First-principles data

PaS8Tl3Tm3 [R-3m] by r2SCAN+rVV10 (remark: 4f levels left out) => energy above the ground-state hull 33 meV per atom, ρ 6.62 g cm⁻³, non-4f contribution to the total magnetic moment 0.00 μB per formula unit, formation energy per atom including spin-orbit coupling -1.711 eV atom⁻¹
BaIn4Se7 [Pc] by r2SCAN+rVV10 => magnetic moment per atom 0.00 μB/atom